Compound	Symmetry	Method	Remark	Result
NaBaIrF₆	P312, trigonal	r2SCAN shifted to the HSE06 gap + spin-orbit coupling	-	onset of direct absorption at 1 per μm 5.20 eV; calculated onset above band gap 0.83 eV; onset of direct absorption at 10 per μm 8.93 eV; direct absorption at 589 nm 0.00 per μm; efficiency of an ideal solar cell 0.5 μm thick by direct absorption 0.0 %
KSmP₂S₆	P2₁, monoclinic	r2SCAN shifted to the HSE06 gap	4f levels left out	onset of direct absorption at 1 per μm 3.80 eV; calculated onset above band gap 0.22 eV; onset of direct absorption at 10 per μm 4.03 eV; direct absorption at 589 nm 0.00 per μm; efficiency of an ideal solar cell 0.5 μm thick by direct absorption 0.4 %
SbP₃O₉	Cc, monoclinic	r2SCAN shifted to the HSE06 gap	-	onset of direct absorption at 1 per μm 6.13 eV; calculated onset above band gap 0.08 eV; onset of direct absorption at 10 per μm 6.24 eV; direct absorption at 589 nm 0.00 per μm; efficiency of an ideal solar cell 0.5 μm thick by direct absorption 0.0 %
LiGa(PO₄)F	P1̄, triclinic	r2SCAN shifted to the HSE06 gap	-	onset of direct absorption at 1 per μm 7.61 eV; calculated onset above band gap 0.94 eV; onset of direct absorption at 10 per μm 8.35 eV; direct absorption at 589 nm 0.00 per μm; efficiency of an ideal solar cell 0.5 μm thick by direct absorption 0.0 %
AgSbBr4	C2/c	r2SCAN+rVV10 shifted to the HSE06 gap	-	onset of direct absorption at 1 per μm 2.91 eV; calculated onset above band gap 0.14 eV; onset of direct absorption at 10 per μm 3.22 eV; direct absorption at 589 nm 0.00 per μm; efficiency of an ideal solar cell 0.5 μm thick by direct absorption 5.3 %
cadmium metagermanate ilmenite	R3̄, rhombohedral	r2SCAN shifted to the HSE06 gap	-	onset of direct absorption at 1 per μm 3.66 eV; calculated onset above band gap 0.30 eV; onset of direct absorption at 10 per μm 4.58 eV; direct absorption at 589 nm 0.00 per μm; efficiency of an ideal solar cell 0.5 μm thick by direct absorption 0.7 %
CsRbCaH₄	I4mm, tetragonal	r2SCAN shifted to the HSE06 gap	-	onset of direct absorption at 1 per μm 4.20 eV; calculated onset above band gap 0.00 eV; onset of direct absorption at 10 per μm 4.54 eV; direct absorption at 589 nm 0.00 per μm; efficiency of an ideal solar cell 0.5 μm thick by direct absorption 0.0 %
C7H14N2O4	P-1	r2SCAN+rVV10 shifted to the HSE06 gap	-	onset of direct absorption at 1 per μm 6.14 eV; calculated onset above band gap 0.16 eV; onset of direct absorption at 10 per μm 6.21 eV; direct absorption at 589 nm 0.00 per μm; efficiency of an ideal solar cell 0.5 μm thick by direct absorption 0.0 %
C₄H₂₀FO₄P	I4₁/a, tetragonal	r2SCAN+rVV10 shifted to the HSE06 gap	-	onset of direct absorption at 1 per μm 8.09 eV; calculated onset above band gap 0.11 eV; onset of direct absorption at 10 per μm 8.93 eV; direct absorption at 589 nm 0.00 per μm; efficiency of an ideal solar cell 0.5 μm thick by direct absorption 0.0 %
Li₆Po₂Se	I4/mmm, tetragonal	r2SCAN shifted to the HSE06 gap	-	onset of direct absorption at 1 per μm 2.90 eV; calculated onset above band gap 0.10 eV; onset of direct absorption at 10 per μm 3.96 eV; direct absorption at 589 nm 0.00 per μm; efficiency of an ideal solar cell 0.5 μm thick by direct absorption 5.5 %
P₃N₃Cl₃F₃	Cmc2₁, orthorhombic	r2SCAN+rVV10 shifted to the HSE06 gap	-	onset of direct absorption at 1 per μm 7.25 eV; calculated onset above band gap 0.31 eV; onset of direct absorption at 10 per μm 7.77 eV; direct absorption at 589 nm 0.00 per μm; efficiency of an ideal solar cell 0.5 μm thick by direct absorption 0.0 %
Tl₂Sn₂Si₂O₇	P3̄m1, trigonal	r2SCAN shifted to the HSE06 gap	-	onset of direct absorption at 1 per μm 3.70 eV; calculated onset above band gap 0.67 eV; onset of direct absorption at 10 per μm 4.03 eV; direct absorption at 589 nm 0.00 per μm; efficiency of an ideal solar cell 0.5 μm thick by direct absorption 0.4 %
Na₃Ag(CO₃)₂	C2/m, monoclinic	r2SCAN shifted to the HSE06 gap	-	onset of direct absorption at 1 per μm 5.80 eV; calculated onset above band gap 1.78 eV; onset of direct absorption at 10 per μm 6.30 eV; direct absorption at 589 nm 0.00 per μm; efficiency of an ideal solar cell 0.5 μm thick by direct absorption 0.0 %
RbK3(SeO3)2	P-3	r2SCAN shifted to the HSE06 gap	-	onset of direct absorption at 1 per μm 5.89 eV; calculated onset above band gap 0.21 eV; onset of direct absorption at 10 per μm 6.02 eV; direct absorption at 589 nm 0.00 per μm; efficiency of an ideal solar cell 0.5 μm thick by direct absorption 0.0 %
Li₅CrBr₈	Cmmm, orthorhombic	r2SCAN+U shifted to the HSE06 gap	-	onset of direct absorption at 1 per μm 3.35 eV; calculated onset above band gap 0.16 eV; onset of direct absorption at 10 per μm 3.45 eV; direct absorption at 589 nm 0.00 per μm; efficiency of an ideal solar cell 0.5 μm thick by direct absorption 1.9 %
Ba3Al2UO8	P-3m1	r2SCAN+U shifted to the HSE06 gap	-	onset of direct absorption at 1 per μm 3.38 eV; calculated onset above band gap 0.11 eV; onset of direct absorption at 10 per μm 6.07 eV; direct absorption at 589 nm 0.00 per μm; efficiency of an ideal solar cell 0.5 μm thick by direct absorption 1.0 %
C₇H₇MgNO₆	C2/c, monoclinic	r2SCAN+rVV10 shifted to the HSE06 gap	-	onset of direct absorption at 1 per μm 5.01 eV; calculated onset above band gap 0.10 eV; onset of direct absorption at 10 per μm 5.15 eV; direct absorption at 589 nm 0.00 per μm; efficiency of an ideal solar cell 0.5 μm thick by direct absorption 0.0 %
TlLaSnBr₆	P3̄1c, trigonal	r2SCAN shifted to the HSE06 gap + spin-orbit coupling	-	onset of direct absorption at 1 per μm 3.85 eV; onset of direct absorption at 10 per μm 4.14 eV; direct absorption at 589 nm 0.00 per μm
C₆H₅O₃PSn (tin(II) phenylphosphonate)	Cc, monoclinic	r2SCAN+rVV10 shifted to the HSE06 gap	-	onset of direct absorption at 1 per μm 4.60 eV; calculated onset above band gap 0.03 eV; onset of direct absorption at 10 per μm 4.87 eV; direct absorption at 589 nm 0.00 per μm; efficiency of an ideal solar cell 0.5 μm thick by direct absorption 0.0 %
KLuBeS₃	Cmcm, orthorhombic	r2SCAN shifted to the HSE06 gap	-	onset of direct absorption at 1 per μm 3.73 eV; calculated onset above band gap 0.14 eV; onset of direct absorption at 10 per μm 4.43 eV; direct absorption at 589 nm 0.00 per μm; efficiency of an ideal solar cell 0.5 μm thick by direct absorption 0.4 %
NaLuGeO₄ (sodium lutetium germanate)	Pnma, orthorhombic	r2SCAN shifted to the HSE06 gap	-	onset of direct absorption at 1 per μm 5.67 eV; calculated onset above band gap 0.16 eV; onset of direct absorption at 10 per μm 6.64 eV; direct absorption at 589 nm 0.00 per μm; efficiency of an ideal solar cell 0.5 μm thick by direct absorption 0.0 %
Cs₄B₉S₉	P1̄, triclinic	r2SCAN shifted to the HSE06 gap	-	onset of direct absorption at 1 per μm 4.26 eV; calculated onset above band gap 0.13 eV; onset of direct absorption at 10 per μm 4.57 eV; direct absorption at 589 nm 0.00 per μm; efficiency of an ideal solar cell 0.5 μm thick by direct absorption 0.0 %
C₁₀H₉N₃O₄	P1̄, triclinic	r2SCAN+rVV10 shifted to the HSE06 gap	-	onset of direct absorption at 1 per μm 3.14 eV; calculated onset above band gap 0.02 eV; onset of direct absorption at 10 per μm 3.14 eV; direct absorption at 589 nm 0.00 per μm; efficiency of an ideal solar cell 0.5 μm thick by direct absorption 3.1 %
RbTlCaBr₄	I4mm, tetragonal	r2SCAN+rVV10 shifted to the HSE06 gap	-	onset of direct absorption at 1 per μm 5.11 eV; calculated onset above band gap 0.04 eV; onset of direct absorption at 10 per μm 5.25 eV; direct absorption at 589 nm 0.00 per μm; efficiency of an ideal solar cell 0.5 μm thick by direct absorption 0.0 %